First-principles data

Compound & Space group & Theory & Result \\
\hline
carbon dioxide & Pbcn & rVV10 & electron effective mass 0.71 m_e \\
intermetallic Y$_{3}$Pt$_{4}$In$_{4}$ & Immm & DFT-r2SCAN & states at the Fermi level 0.52 per eV per atom \\
intermetallic AgIn$_{2}$Sn & P4/mmm & DFT-r2SCAN & resistivity times mean free path along worst axis 10.4 ×10⁻¹⁶ Ω m² \\
intermetallic Y$_{5}$Mg$_{8}$Cu$_{5}$ & Pmma & DFT-r2SCAN & nearest neighbours (Mg–Cu) 2.67 Å; nearest neighbours (Y–Cu) 2.96 Å \\